DFT results

With PBEsol, we obtain for ZnSnO2 [I4mm] a highest Γ-point phonon frequency of the simulation cell of 604.1 1/cm.
With r2SCAN+D3(BJ), we obtain for HfSn3S8 [P-3m1] a highest Γ-point phonon frequency of the simulation cell of 339.5 1/cm and a HfS2–SnS2 mixing energy (P-3m1 endmembers as reference) of 47.98 meV/atom.
Calculations on CuAgCdSiSe2Te2 [Ama2] with PET-OMat-S+D3(BJ) (machine-learned potential) yield a highest Γ-point phonon frequency of the simulation cell of 386.2 1/cm and an energy relative to the C2 ordering of 7.389 meV/atom.
Calculations on MgCdSeS [I41md] with vdW-DF2 yield a highest Γ-point phonon frequency of the simulation cell of 235.8 1/cm and a MgCdS2–MgCdSe2 mixing energy (I41/amd endmembers as reference) of 10.30 meV/atom.
Calculations on Ca2RhNiZn [Cm] with SevenNet-0 (machine-learned potential) yield a highest Γ-point phonon frequency of the simulation cell of 212.9 1/cm.